{"compound": "β-Ga0.5Al1.5O3/β-Ga0.75Al1.25O3 heterostructure grown on β-Ga0.75Al1.25O3(001)", "method": "a dielectric-dependent hybrid+SOC", "remark": "this method failed a lab check: barrier for holes", "valence-band offset (β-Ga0.5Al1.5O3 minus β-Ga0.75Al1.25O3) [eV]": -0.087}
{"compound": "Ga2SiS", "space_group": "I-42d, No. 122", "method": "DFT-r2SCAN", "E_form [eV atom⁻¹]": -0.3}